crystal; symmetry; functional; remark; result
Pd8Cu3; C2/m; PBEsol; -; "unit cell volume 303.1 Å³; number of atoms in the cell 22"
SrCuBr4; I4/mcm, #140; PBEsol; doubtful; "unit cell volume 682.1 Å³; number of formula units Z 4"
BaSrBi2O6; Cm, #8; HSE06; -; unit cell volume (20 atoms) 319.4 Å³
AlTi4N3 MAX phase; -; r²SCAN; -; unit cell volume (16 atoms) 179.8 Å³
BaRhSeO6; P312, #149; MACE-MPA-0 (machine-learned potential); -; unit cell volume (9 atoms) 134.0 Å³
cesium platinum iodide; Fm-3m, #225; revTPSS; -; "unit cell volume 1551 Å³; number of formula units Z 4"
HoBi; Fm-3m; rev-vdW-DF2+U; -; "unit cell volume (Z = 4) 254.8 Å³; volume per atom 31.85 Å³"
Cu3VS4; I-42m, #121; PBEsol; -; "unit cell volume 278.1 Å³; number of formula units Z 2"
Ag2CaSiTe4; I-42m, #121; MACE-MPA-0 (machine-learned potential); -; "unit cell volume (16 atoms) 540.1 Å³; volume per atom 33.75 Å³"
SnPbO3; R3, #146; PBEsol; -; "unit cell volume (hexagonal axes) 526.9 Å³; number of atoms in the cell 30; volume per atom 17.56 Å³"
Na6HgF12; R-3, #148; r²SCAN; -; unit cell volume (hexagonal axes, 57 atoms) 790.6 Å³
K2Cu2Te5; Cmcm; r2SCAN+rVV10; -; "unit cell volume (36 atoms) 1043 Å³; volume per atom 28.97 Å³"
YIr2GaSi; P4/nmm; PET-OMat-S (machine-learned potential); -; "unit cell volume (10 atoms) 174.2 Å³; volume per atom 17.42 Å³"
ordered W0.5Mo0.5; Cmme, #67; PET-OMAD-S (machine-learned potential); -; "unit cell volume (8 atoms) 124.2 Å³; volume per atom 15.53 Å³"
YInSe2; R-3m; r²SCAN; -; "unit cell volume (hexagonal axes) 343.2 Å³; number of formula units Z 3"
BiAlO3; R3m; PET-OMat-S (machine-learned potential); -; "unit cell volume (hexagonal axes) 172.5 Å³; number of formula units Z 3"